Simulation summary

DFT-PBEsol gives monoclinic CdMg₂S₃ (Cc) a cell volume of 557.4 Å³ and a number of atoms in the cell of 24.
DFT-PBEsol gives NiO (Cmcm) a volume of the unit cell of 70.70 Å³ and a number of formula units Z of 4.
PET-OMAD-S (machine-learned potential) predicts that cubic ordered Sr₀.₇₅Ca₀.₂₅F₂ (Pm-3m) has a volume of the conventional unit cell (12 atoms) of 182.8 Å³.
DFT (r2SCAN) predicts that rhombohedral AlGaMgSe₄ (R3m) has a conventional cell volume (hexagonal axes, 21 atoms) of 502.1 Å³ and a volume per atom of 23.91 Å³.
AM05 predicts that rhombohedral Ag₄SrAs₂ (R-3m) has a cell volume (hexagonal axes, 21 atoms) of 424.2 Å³ and a volume per atom of 20.20 Å³.
MS-B86bl gives tetragonal CaHf₂Pt₂ (I4/mmm) a volume of the unit cell (Z = 2) of 224.6 Å³ and a volume per atom of 22.46 Å³.
DFT-PBEsol gives C11b Hf₂Cu a conventional cell volume of 109.0 Å³ and a number of atoms in the cell of 6.
hybrid DFT (HSE06) predicts that BeZnTe2 (Pmc21) has a unit cell volume of 204.1 Å³, a number of formula units Z of 2 and a volume per atom of 25.51 Å³.
DFT-PBEsol predicts that MgSiO3 (C2/m) has a volume of the unit cell (Z = 4) of 183.2 Å³.
AM05 predicts that orthorhombic Ni₂SeO (Fmmm) has a unit cell volume of 430.3 Å³, a number of formula units Z of 8 and a volume per atom of 13.45 Å³.
MACE-MPA-0 (machine-learned potential) predicts that monoclinic PbGe₂Se₂Te (Cm) has a unit cell volume (12 atoms) of 328.3 Å³.
hybrid DFT (HSE06) predicts that tetragonal Y₃PdZn₂ (P4/mmm) has a cell volume of 135.3 Å³ and a number of atoms in the cell of 6.
r2SCAN+rVV10 gives orthorhombic KIn₂Br₃ (Cmcm) a cell volume (Z = 4) of 784.3 Å³.
optB88-vdW predicts that hexagonal TaSi (P6₃/mmc) has a unit cell volume of 84.01 Å³ and a number of formula units Z of 2.
hybrid DFT (HSE06) gives ZrMoC2 (R3m) a volume of the unit cell (hexagonal axes) of 341.0 Å³, a number of atoms in the cell of 24 and a volume per atom of 14.21 Å³.
hybrid DFT (HSE06) gives rhombohedral Mg₂BO₃F (R-3c) a cell volume (hexagonal axes, Z = 6) of 665.1 Å³.
DFT (r2SCAN) gives Sc3S (Cmcm) a unit-cell volume of 321.4 Å³ and a number of formula units Z of 4.
DFT (r2SCAN) predicts that Lu2TeS (R3m) has a unit cell volume (hexagonal axes) of 276.0 Å³ and a number of formula units Z of 3.
hybrid DFT (HSE06) gives trigonal Y₂ScN₃ (P-3m1) a volume of the unit cell of 80.68 Å³, a number of atoms in the cell of 6 and a volume per atom of 13.45 Å³.
MACE-MPA-0 (machine-learned potential) gives tetragonal PtAl₄Ga (P4/mmm) a conventional cell volume (6 atoms) of 107.3 Å³ and a volume per atom of 17.88 Å³.
DFT-PBEsol predicts that orthorhombic PbO₂ (Pnma) has a unit-cell volume of 160.6 Å³, a number of formula units Z of 4 and a volume per atom of 13.39 Å³.
DFT (r2SCAN) predicts that monoclinic Y₃ScGeBiSe₂ (Pm) has a conventional cell volume of 204.2 Å³ and a number of formula units Z of 1.
PET-OMAD-S (machine-learned potential) predicts that sylvanite (AuAgTe₄) has a cell volume (Z = 2) of 317.2 Å³.
EAM (force field) predicts that Ti4Co5Ni (P4/mmm) (remark: doubtful: it relaxed to a cell whose proportions differ from the given one's by over 8%) has a cell volume of 135.3 Å³, a number of formula units Z of 1 and a volume per atom of 13.53 Å³.